compound & space group & functional & result \\
\hline
ordered Mg$_{0.5}$Cd$_{0.5}$S & Cm, No. 8 & r²SCAN & elastic stiffness constant C$_{11}$ 96.6 GPa; elastic stiffness constant C$_{12}$ 38.6 GPa; elastic stiffness constant C$_{13}$ 44.6 GPa; elastic stiffness constant C$_{22}$ 92.0 GPa; elastic stiffness constant C$_{23}$ 49.9 GPa; elastic stiffness constant C$_{33}$ 84.3 GPa \\
IrY$_{2}$CaO$_{6}$ & P2$_{1}$/c, No. 14 & r²SCAN & elastic stiffness constant C$_{44}$ 31.0 GPa; elastic stiffness constant C$_{55}$ 35.3 GPa; elastic stiffness constant C$_{66}$ 63.1 GPa; elastic stiffness constant C$_{15}$ 2.7 GPa; elastic stiffness constant C$_{25}$ -25.6 GPa; elastic stiffness constant C$_{35}$ -6.2 GPa \\